DFT results

Compound & Symmetry & Theory & Result \\
\hline
Sr$_{6}$ScGaB$_{6}$O$_{18}$ & R$\bar{3}$, #148 & r²SCAN & heat capacity at constant volume (50 K) 83 J/(mol K); heat capacity at constant volume (100 K) 243 J/(mol K); heat capacity at constant volume (200 K) 432 J/(mol K); heat capacity at constant volume (298 K) 538 J/(mol K); heat capacity at constant volume (600 K) 691 J/(mol K); heat capacity at constant volume (1000 K) 752 J/(mol K) \\
NbSc$_{2}$B$_{6}$ & P6/mmm, #191 & PBEsol+DMFT & Sommerfeld coefficient γ 4.095 mJ/(mol K²) \\